First-principles data

MgInGa [Amm2] | r2SCAN | nearest neighbours (Mg–Ga) 2.97 Å | nearest neighbours (Mg–In) 3.03 Å | nearest neighbours (In–Ga) 3.05 Å
Na4YSc3Se8 [R-3m] | r2SCAN | nearest neighbours (Sc–Se) 2.74 Å | nearest neighbours (Y–Se) 2.83 Å | nearest neighbours (Na–Se) 2.93 Å
CuPaSn$_2$S$_5$ [Cmc2$_1$] | r2SCAN+rVV10 | nearest neighbours (Cu–S) 2.29 Å | nearest neighbours (Sn–S) 2.60 Å | nearest neighbours (Pa–S) 2.63 Å
Ag4CuCl8 [C2/m] | r2SCAN+U+rVV10 | nearest neighbours (Cu–Cl) 2.29 Å | nearest neighbours (Ag–Cl) 2.48 Å
TlAg2IrCl6 [R-3, no. 148] | r2SCAN+rVV10 | nearest neighbours (Ir–Cl) 2.35 Å | nearest neighbours (Ag–Cl) 2.72 Å | nearest neighbours (Tl–Cl) 3.18 Å
RbSc$_3$F$_{10}$ [Pmma] | r2SCAN | nearest neighbours (Sc–F) 2.01 Å | nearest neighbours (Rb–F) 2.87 Å
BaVAsO$_6$ [P312] | r2SCAN | nearest neighbours (As–O) 1.84 Å | nearest neighbours (V–O) 1.87 Å | nearest neighbours (Ba–O) 2.69 Å
Sb3Te2 [R-3m] | r2SCAN+rVV10 | nearest neighbours (Sb–Sb) 2.91 Å | nearest neighbours (Sb–Te) 3.06 Å
La$_3$Rh$_8$Au [R-3m] | r2SCAN | nearest neighbours (Rh–Rh) 2.61 Å | nearest neighbours (Rh–Au) 2.79 Å | nearest neighbours (La–Rh) 3.06 Å
Ca$_4$Pd$_3$Pt [P4/mmm] | r2SCAN | nearest neighbours (Ca–Pd) 3.01 Å | nearest neighbours (Ca–Pt) 3.01 Å
BiGaO$_3$ [Pmc2$_1$] | r2SCAN | nearest neighbours (Ga–O) 1.85 Å | nearest neighbours (Bi–O) 2.19 Å
La$_2$Au$_4$Zn$_3$In [P-4m2] | r2SCAN | nearest neighbours (Au–Zn) 2.51 Å | nearest neighbours (Au–In) 2.72 Å | nearest neighbours (La–Au) 3.41 Å
BaIr$_6$In$_{12}$ [R-3m] | r2SCAN | nearest neighbours (Ir–In) 2.69 Å | nearest neighbours (Ba–In) 3.64 Å
CsK$_2$IrH$_6$ [Fm-3m] | r2SCAN | nearest neighbours (Ir–H) 1.66 Å | nearest neighbours (Cs–H) 2.70 Å | nearest neighbours (K–H) 3.12 Å
Ta$_5$Nb$_6$W [Immm] | r2SCAN | nearest neighbours (Nb–W) 2.81 Å | nearest neighbours (Ta–Nb) 2.83 Å
Cu$_2$Zn$_4$Al [Cmmm] | r2SCAN | nearest neighbours (Cu–Cu) 2.35 Å | nearest neighbours (Cu–Zn) 2.49 Å | nearest neighbours (Zn–Zn) 2.60 Å | nearest neighbours (Al–Al) 2.71 Å